Calculated properties

## NaAlS2 (Pna21)
r²SCAN+rVV10 results
formation energy: -1.41 eV per atom